Simulation summary

At the drift-diffusion with the PBEsol/HSE06 barrier level, the TiN/HfO2 (2.8 nm)/SiO2 (0.4 nm) stack with 1 Sc in the cap plane, 3 N in the O plane and 4 Re in the contact plane shows a gate voltage at threshold of 0.434 V and a 2D carrier density in the channel of 4.17 10¹²/cm².